Computed values

* NbPtS4 (P2/m): PBE+D3(BJ) unit cell volume (Z = 1) 112.7 Å³
* TaNbCo (P4/nbm): MACE-MPA-0 (machine-learned potential) unit cell volume 376.1 Å³, number of formula units Z 8, volume per atom 15.67 Å³
* TaMo4Ni (P3m1): DFT (PBEsol) unit cell volume 91.38 Å³, number of formula units Z 1, volume per atom 15.23 Å³
* (C2H3N)2(Br2) (C2/m): r2SCAN+rVV10 unit cell volume 369.3 Å³, number of formula units Z 2